PBEsol gives rhombohedral NaSbSe2 (space group R-3m, #166) ((11-20) in-plane biaxial strain of -1.5%) a lowest q = 0 optical phonon frequency ν_opt (minus sign if imaginary) of 74.14 cm-1. r²SCAN+rVV10 predicts that C5H4N2O4Zn (space group P21/c) has a m*_DOS,h of 7.4 m0, an effective density of states in the valence band at 300 K of 5e+20 per cm³ and a valence-band separation Ev1 − Ev2 of 0.00 eV.